Computed values

r2SCAN+U, averaged at 300 K gives cubic iron indium oxide FeIn3O6 [Ia-3] a ⟨mh*⟩ of 4.84 m0.

a calculation of effective masses (r2SCAN on HSE06's structure, without spin-orbit coupling) gives high-temperature hexagonal barium aluminate a ⟨mh*⟩ of 3.91 m0, a DOS effective mass of electrons mde of 0.47 m0, a smallest principal value of the conduction-band effective mass tensor of 0.46 m0, a heaviest principal electron mass of 0.51 m0, a splitting between the lowest and next conduction bands at the conduction band minimum of 1.59 eV and a DOS effective mass md* for holes of 11.94 m0.

r2SCAN+rVV10, averaged at 300 K gives orthorhombic KH2SI [Pmma] a ⟨mh*⟩ of 1.88 m0.

a calculation of effective masses (r2SCAN on HSE06's structure, without spin-orbit coupling) gives orthorhombic sodium calcium gold antimonide Na2Ca3AuSb3 [Imm2] a ⟨mh*⟩ of 1.23 m0, a DOS effective mass of electrons mde of 0.71 m0, a smallest principal value of the conduction-band effective mass tensor of 0.13 m0, a heaviest principal electron mass of 0.84 m0, a splitting between the lowest and next conduction bands at the conduction band minimum of 0.77 eV and a DOS effective mass md* for holes of 2.60 m0.

r2SCAN, averaged at 300 K gives normal spinel magnesium orthostannate a ⟨mh*⟩ of 2.37 m0.

r2SCAN, averaged at 300 K gives NaMnP [P4/nmm] a ⟨mh*⟩ of 0.82 m0.

a calculation of effective masses (r2SCAN on HSE06+D3's structure, without spin-orbit coupling) predicts that rhombohedral zinc indium telluride Zn3In2Te6 [R3] has a ⟨mh*⟩ of 0.90 m0, a DOS effective mass of electrons mde of 0.17 m0, a smallest principal value of the conduction-band effective mass tensor of 0.14 m0, a heaviest principal electron mass of 0.35 m0, a splitting between the lowest and next conduction bands at the conduction band minimum of 0.75 eV and a DOS effective mass md* for holes of 1.40 m0.

r2SCAN+rVV10, averaged at 300 K gives monoclinic rubidium silver selenide RbAg3Se2 [C2/m] a ⟨mh*⟩ of 0.72 m0.

r2SCAN+U, averaged at 300 K predicts that tetragonal chromium antimonate (CrSbO4) [I41md] has a ⟨mh*⟩ of 3.04 m0.

r2SCAN+rVV10, averaged at 300 K gives orthorhombic indium selenide chloride (InSeCl) [Pmmn] a ⟨mh*⟩ of 0.65 m0.

r2SCAN, averaged at 300 K gives rhombohedral Ba2BiSbO6 a ⟨mh*⟩ of 0.81 m0.

r2SCAN, averaged at 300 K predicts that rhombohedral ordered Mg0.5Cd0.5O [R-3m] has a ⟨mh*⟩ of 1.34 m0.

r2SCAN, averaged at 300 K gives orthorhombic Ga3AsS3 [Pmn21] a ⟨mh*⟩ of 0.34 m0.

r2SCAN+rVV10, averaged at 300 K gives MgIn2S4 [P-3m1] a ⟨mh*⟩ of 3.18 m0.

r2SCAN+D4, averaged at 300 K gives trigonal zinc gallium selenide ZnGa5Se6 [P-3m1] a ⟨mh*⟩ of 0.69 m0.

r2SCAN, averaged at 300 K gives monoclinic aluminum tantalate (AlTaO4) [P2/c] a ⟨mh*⟩ of 2.03 m0.

r2SCAN, averaged at 300 K predicts that SrSnS2 [Fd-3m] has a ⟨mh*⟩ of 0.71 m0.

r2SCAN+rVV10, averaged at 300 K predicts that rhombohedral yttrium indium fluoride YInF6 [R-3] has a ⟨mh*⟩ of 11.06 m0.

r2SCAN, averaged at 300 K gives hexagonal scandium indium sulfide ScInS2 [P63/mmc] a ⟨mh*⟩ of 0.32 m0.

r2SCAN, averaged at 300 K predicts that trigonal MgAl2Te2S2 [P-3m1] has a ⟨mh*⟩ of 1.36 m0.

r2SCAN+rVV10, averaged at 300 K predicts that NiAs-type magnesium sulfide has a ⟨mh*⟩ of 1.51 m0.

r2SCAN+U, averaged at 300 K gives rhombohedral chromia (Cr2O3) [R-3c] a ⟨mh*⟩ of 5.35 m0.

r2SCAN+D4, averaged at 300 K predicts that P-copper tungsten sulfide has a ⟨mh*⟩ of 1.23 m0.

r2SCAN+U, averaged at 300 K predicts that double perovskite La2FeCrO6 [R-3] has a ⟨mh*⟩ of 4.45 m0.

r2SCAN, averaged at 300 K gives orthorhombic iron indium nitride FeInN2 [Pna21] a ⟨mh*⟩ of 1.07 m0.

r2SCAN, averaged at 300 K gives β-tin selenide a ⟨mh*⟩ of 0.12 m0. Experimentally, SnSe (orthorhombic, Pnma) has a hole mass of 0.15 m_e (density-of-states).

r2SCAN, averaged at 300 K gives monoclinic Na2AgSbS3 [Cm] a ⟨mh*⟩ of 0.88 m0.

a calculation of effective masses (r2SCAN on HSE06's structure, without spin-orbit coupling) gives Li2SnO3 [C2/c] a ⟨mh*⟩ of 1.98 m0, a DOS effective mass of electrons mde of 0.40 m0, a smallest principal value of the conduction-band effective mass tensor of 0.36 m0, a heaviest principal electron mass of 0.45 m0, a splitting between the lowest and next conduction bands at the conduction band minimum of 3.99 eV and a DOS effective mass md* for holes of 3.14 m0.

r2SCAN+D4, averaged at 300 K gives NbNS [Pmmn] a ⟨mh*⟩ of 0.25 m0.

r2SCAN, averaged at 300 K predicts that TlBa2TaO6 [R-3] has a ⟨mh*⟩ of 0.89 m0.

r2SCAN, averaged at 300 K gives Li3MnCuAs2 [P63mc] a ⟨mh*⟩ of 0.32 m0.

r2SCAN, averaged at 300 K gives post-perovskite CaPtO3 a ⟨mh*⟩ of 2.48 m0.